At the r2SCAN level, Ni4MgLa2Si3 (P-4m2) shows a cell volume of 166.8 Å³, a number of atoms in the cell of 10 and a volume per atom of 16.68 Å³.